First-principles data

Mg2N3P [Cc]
functional: r2SCAN meta-GGA
unit-cell volume (Z = 4): 260.4 Å³

AuCl6Rb2Rh [Fm-3m]
functional: r2SCAN meta-GGA
unit-cell volume (Z = 4): 1010 Å³

Cr2HfIn [P4/mmm]
functional: OFR2
remark: not the ground state
unit-cell volume (Z = 1): 66.96 Å³

CaSiSr [P-62m]
functional: r2SCAN meta-GGA
unit-cell volume (Z = 3): 273.0 Å³

Ge3TaTiV [Imm2]
functional: r2SCAN meta-GGA
unit-cell volume (12 atoms): 203.4 Å³

zinc-blende indium(III) nitride
functional: DFT (PBEsol)
unit-cell volume (Z = 4): 124.2 Å³

ScTe4Y [C2/m]
functional: r2SCAN meta-GGA
unit-cell volume: 702.7 Å³
number of atoms in the cell: 24
volume per atom: 29.28 Å³

tellurium dioxide [Fdd2]
functional: r²SCAN+rVV10
unit-cell volume: 369.4 Å³
number of atoms in the cell: 24

GaLiNiRh [F-43m]
functional: DFT (PBEsol)
unit-cell volume (Z = 4): 192.2 Å³

RhCo2Al4 [R-3m]
functional: r²SCAN+SOC
unit-cell volume (hexagonal axes, Z = 3): 279.2 Å³

Fe2MnPt [I-4m2]
functional: DFT-LDA
remark: not the ground state; doubtful
unit-cell volume: 92.10 Å³
number of atoms in the cell: 8
volume per atom: 11.51 Å³

perite BiClO2Pb
functional: optB86b-vdW
unit-cell volume: 392.0 Å³
number of formula units Z: 4

defect chalcopyrite mercury thiogallate
functional: PET-OMAD-S (machine-learned potential)
unit-cell volume (14 atoms): 311.3 Å³

GaLaN2 [P3121]
functional: DFT (PBEsol)
unit-cell volume: 179.1 Å³
number of atoms in the cell: 12

Cr2ScSi6 [C222]
functional: r2SCAN meta-GGA
unit-cell volume: 237.8 Å³
number of atoms in the cell: 18

AsScTe [Pnma]
functional: r2SCAN meta-GGA
unit-cell volume (12 atoms): 270.0 Å³
volume per atom: 22.50 Å³

Ge9Pb [R3m]
functional: HSE06 hybrid DFT
unit-cell volume (hexagonal axes): 738.5 Å³
number of atoms in the cell: 30

rock-salt GeSe [Fm-3m]
functional: rSCAN
unit-cell volume: 176.8 Å³
number of atoms in the cell: 8

Ba2EuCaMg2 [I4/mmm]
functional: DFT (PBEsol)
remark: not the ground state
unit-cell volume: 948.0 Å³
number of atoms in the cell: 24
volume per atom: 39.50 Å³

CrLiO6Si2 pyroxene [C2/c]
functional: r²SCAN+U
unit-cell volume (Z = 4): 408.4 Å³

RhSe3Y4 [I-43m]
functional: r2SCAN meta-GGA
unit-cell volume (64 atoms): 1557 Å³
volume per atom: 24.33 Å³

K2Pb2CS [P3m1]
functional: SevenNet-l3i5 (machine-learned potential)
unit-cell volume (Z = 1): 169.3 Å³

L12 HfPt3 [Pm-3m]
functional: r2SCAN meta-GGA
unit-cell volume (4 atoms): 64.32 Å³

Al4Li2NiTi [P4/mmm]
functional: DFT (PBE)
unit-cell volume: 115.4 Å³
number of atoms in the cell: 8